Crystal & Symmetry & Method & States at the Fermi level [per eV per atom] \\
\hline
calcium indium germanide (Ca4In3Ge4) & C2/m, no. 12 & DFT-r2SCAN & 0.26 \\
YZr2Cu4Si4 & Immm & DFT-r2SCAN & 0.41 \\
HfTaMn intermetallic & I4mm, no. 107 & DFT-r2SCAN & 0.84 \\
Ba2Ni5Ge3 & Ibam & DFT-r2SCAN & 0.66 \\
SrAuGa intermetallic & P-6m2, no. 187 & DFT-r2SCAN & 0.53 \\
niobium manganese silicide (NbMnSi) & P-62m, no. 189 & DFT-r2SCAN & 0.56 \\
BaSrGa3 intermetallic & Cmcm, no. 63 & DFT-r2SCAN & 0.69 \\
palladium tin arsenide (Pd2SnAs) & P2_1/c, no. 14 & DFT-r2SCAN & 0.39 \\
Y3Mg3N & Fd-3m & DFT-r2SCAN & 0.49 \\
CaCo2O2(PO4)2 & Fddd & r2SCAN+U & 0.21 \\
La2MgP2 & P4/mbm & DFT-r2SCAN & 0.12 \\
CaLa2In intermetallic & P4/mmm, no. 123 & DFT-r2SCAN & 0.87 \\
RaTeSe2 & Pm & r2SCAN+rVV10 & 0.055 \\
Pt3Ga & I4/mcm & DFT-r2SCAN & 0.53 \\
V2WMo2 intermetallic & C2/m, no. 12 & DFT-r2SCAN & 0.53 \\
La3Ag4Au2 intermetallic & C2/m, no. 12 & DFT-r2SCAN & 0.79 \\
TaNb6Mo3 intermetallic & P2_1/m, no. 11 & DFT-r2SCAN & 0.92 \\
Y4C2F & Imma, no. 74 & DFT-r2SCAN & 0.40 \\
ScHfCoRh & F-43m & DFT-r2SCAN & 0.35 \\
Sr2La3CuFe4O15 & R-3m & r2SCAN+U & 0.087 \\
Sc2Au3 intermetallic & I4/mmm, no. 139 & DFT-r2SCAN & 0.45 \\
ordered Ta0.5Nb2.5Ru2 & C2/m, no. 12 & DFT-r2SCAN & 0.69 \\
RhIrCuSn intermetallic & F-43m, no. 216 & DFT-r2SCAN & 0.35 \\
cobalt platinum antimonide (CoPt3Sb8) & R-3, no. 148 & DFT-r2SCAN & 0.30 \\